Calculated properties

monoclinic La2Pb2SO3Cl2 (space group No. 6) | r2SCAN+rVV10 (remark: doubtful: the cell and its end members may not have kept one structure) | mixing enthalpy with respect to P21/m LaPbO2Cl and P21/m LaPbS2Cl: 79.93 meV per atom